First-principles data

formula & space group & theory & result \\
\hline
TaAl3 & Cmmm & DFT-r2SCAN & cell volume 129.2 Å³; number of atoms in the cell 8; volume per atom 16.15 Å³ \\
ordered In$_{0.5}$GaAl$_{0.5}$Se$_3$ & #15 & DFT (LDA) & cell volume (40 atoms) 919.1 Å³ \\
zinc-blende indium(III) arsenide & - & DFT (LDA) & cell volume 218.8 Å³; number of atoms in the cell 8 \\
2H graphite (carbon) & - & DFT (LDA) & cell volume 34.02 Å³; number of atoms in the cell 4; volume per atom 8.504 Å³ \\
intermetallic CoPt$_{12}$Ga$_3$ & #123 & DFT-r2SCAN & cell volume (16 atoms) 237.3 Å³; volume per atom 14.83 Å³ \\
intermetallic CaGa$_2$ & #227 & DFT-r2SCAN & cell volume (Z = 8) 488.9 Å³; volume per atom 20.37 Å³ \\
HfO (hafnium(II) oxide) & #189 & DFT-r2SCAN & cell volume 74.63 Å³; number of formula units Z 3; volume per atom 12.44 Å³ \\
MgCuAs (magnesium copper arsenide) & #65 & DFT-r2SCAN & cell volume 863.5 Å³; number of formula units Z 16 \\
FeB-type lanthanum monosilicide & - & DFT-r2SCAN & cell volume 207.2 Å³; number of atoms in the cell 8 \\
Ni (nickel) & #225 & DFT-PBEsol & cell volume 41.66 Å³; number of atoms in the cell 4 \\
intermetallic ScNi$_4$Pb & #216 & DFT-r2SCAN & cell volume 329.8 Å³; number of formula units Z 4 \\
Ge$_4$SnC$_3$ & #156 & DFT (LDA) & cell volume (8 atoms) 119.7 Å³ \\